DFT results

compound, symmetry, system, functional, electron conductivity effective mass (HSE06) [m_0]
GaGeO2N, C2/m, carriers: electrons, a thermal average over PBEsol's bands (fitted to HSE06's), 0.267
In2AlP3, I-4m2, -, a thermal average over PBEsol's bands (fitted to HSE06's), 0.154
AgCd2AlTe4, I-42m, -, a thermal average over PBEsol's bands (fitted to HSE06's), 0.133